DFT results

formula & space group & case & method & remark & result \\
\hline
Ag1 Ga1 O4 Zn2 & #121 & silver-on-zinc antisite defect & HSE & further charges may be stable & transition level above valence band (0/-1) 0.93 eV; transition level below conduction band (0/-1) 0.72 eV \\
cubic diamond (carbon) & - & substitutional bromine atom & r²SCAN with HSE06 band edges & - & transition level above valence band (0/-1) 4.12 eV; transition level below conduction band (0/-1) 1.19 eV \\
a-O₀.₆La₀.₄ & - & interstitial platinum, averaged over sites & HSE & this method failed its lab check; a learned potential made the glass & transition level above valence band (+1/0) 1.64 eV; transition level below conduction band (+1/0) 3.12 eV; transition level above valence band (0/-1) 4.05 eV; transition level below conduction band (0/-1) 0.72 eV; transition level above valence band (+4/+2) 0.97 eV; transition level below conduction band (+4/+2) 3.79 eV \\
BaIn2Se4 & Fddd & Mg on In's site, site 32h at 0.09 0.3 0.25 & r²SCAN+rVV10 with HSE06 band edges & further charges may be stable & transition level above valence band (0/-1) 0.56 eV; transition level below conduction band (0/-1) 2.11 eV \\
Sr2TaN3 & Cmc21 & C on N's site, site 4a at 0 0.39 0.13 & r²SCAN with HSE06 band edges & - & transition level above valence band (+1/0) 0.20 eV; transition level below conduction band (+1/0) 3.09 eV; transition level above valence band (0/-1) 1.48 eV; transition level below conduction band (0/-1) 1.81 eV \\
h-boron nitride & #194 & boron–nitrogen defect pair (B_N–N_B) & PBE0 & - & transition level above valence band (+1/0) 0.81 eV; transition level above valence band (0/-2) 3.46 eV \\
Bi14 O36 Se5 & #5 & missing bismuth atom, on the 4c site with fractional coordinates (0.24, 0, 0.82) & r²SCAN with HSE06 band edges & - & transition level above valence band (+1/-3) 1.64 eV; transition level below conduction band (+1/-3) 2.22 eV \\
Ge1 S7 Sb4 & #11 & germanium-on-antimony antisite defect, on the 2e position, fractional coordinates 0.85, 0.25, 0.45 & r²SCAN+rVV10 with HSE06 band edges & further charges may be stable & transition level above valence band (+1/-1) 0.13 eV; transition level below conduction band (+1/-1) 1.50 eV \\
molybdenum(VI) oxide-II & #11 & substitutional holmium impurity at the molybdenum site & HSE & 4f levels left out & transition level above valence band (0/-1) 2.31 eV; transition level below conduction band (0/-1) 1.23 eV; transition level above valence band (-1/-3) 2.65 eV; transition level below conduction band (-1/-3) 0.89 eV \\
Pb5ZrTi4O15 & Cmm2 & Pb on Zr's site & HSE & - & transition level above valence band (0/-2) 1.92 eV; transition level below conduction band (0/-2) 1.29 eV \\
sinoite (disilicon dinitride oxide) & - & phosphorus–hydrogen defect pair (P_Si–Hᵢ) & HSE & some electrons of P_Si–H_i(-4) may be the host's own; P_Si–H_i(-4) may not be converged; the host may rearrange around P_Si–H_i(-4) & transition level above valence band (-2/-4) 6.27 eV; transition level below conduction band (-2/-4) 0.34 eV \\
Sn(SeO3)2 & P21/c & Al on Sn's site & r²SCAN with HSE06 band edges & further charges may be stable & transition level above valence band (0/-1) 1.20 eV; transition level below conduction band (0/-1) 3.75 eV \\
Pt1 Se1 Sn1 & #29 & substitutional iodine impurity at the selenium site & DD-RSH-CAM & further charges may be stable & transition level above valence band (+1/0) 0.46 eV; transition level below conduction band (+1/0) 0.00 eV \\
IGZO & #10 & vacancy–vacancy defect pair (v_Zn–v_Zn), ordered alloy & HSE & v_Zn–v_Zn(0) can rearrange into a lower defect; v_Zn–v_Zn can rearrange into a lower defect & transition level above valence band (0/-1) 1.57 eV; transition level below conduction band (0/-1) 1.41 eV \\
SrSc2O4 & Pnma & O vacancy, site 4c at 0.07 0.25 0.57 & r²SCAN with HSE06 band edges & further charges may be stable & transition level above valence band (+2/+1) 3.06 eV; transition level below conduction band (+2/+1) 2.09 eV; transition level above valence band (+1/0) 4.07 eV; transition level below conduction band (+1/0) 1.08 eV \\
Cu2CdSnTe3S & Cm & Mg on Cu's site & HSE & - & transition level above valence band (+1/0) 0.71 eV; transition level below conduction band (+1/0) 0.02 eV \\